DFT results

| Compound | Symmetry | Method | Result |
|---|---|---|---|
| AuAlSe2 | R-3m | vdW-DF2 | volume of the unit cell (hexagonal axes) 306.0 Å³; number of atoms in the cell 12 |
| C18H10N4 | C2/c | r2SCAN+rVV10 | volume of the unit cell 1336 Å³; number of formula units Z 4 |
| C2H5Li2NO6S | No. 33 | r2SCAN+rVV10 | volume of the unit cell 605.9 Å³; number of atoms in the cell 68; volume per atom 8.910 Å³ |
| SnHg4Se2Te3 | R3m | r2SCAN | volume of the unit cell (hexagonal axes) 811.5 Å³; number of formula units Z 3 |